Q: What does r2SCAN give for Cu2 Mg1 Na2 Te4 Zn1 [Pm]?
A: The unit cell volume is 254.6 Å³ and the number of atoms in the cell is 10.

Task: estimate the r2SCAN result for Au1 Cu8 Ge4 Hg3 S8 Te8 [Cm].
Answer: unit cell volume 1536 Å³, number of atoms in the cell 64 and volume per atom 24.00 Å³

Task: estimate the PBEsol result for In1 Li2 S1 Sc1 Se3 [P1].
Answer: unit cell volume (Z = 1) 200.3 Å³ and volume per atom 25.04 Å³

Q: What does r2SCAN give for Sc1 Se1 Te1 [C2/m]?
A: The unit cell volume is 315.8 Å³ and the number of atoms in the cell is 12.

Task: estimate the r2SCAN+rVV10 result for In1 K1 Mg2 P1 [P4/nmm].
Answer: unit cell volume (10 atoms) 236.8 Å³

Task: estimate the PBEsol+D3 result for In4P3As [P3m1].
Answer: unit cell volume 207.7 Å³ and number of formula units Z 1

Q: What does AM05 give for CoPt3Si8 [Pm-3m]?
A: The unit cell volume is 178.4 Å³ and the number of formula units Z is 1.

Q: What does PET-MAD-S 1.6 (machine-learned potential) give for Fr2AgAu5S4 [P-1] (remark: doubtful: it relaxed to a cell whose proportions differ from the given one's by over 8%)?
A: The unit cell volume is 371.3 Å³ and the number of formula units Z is 1.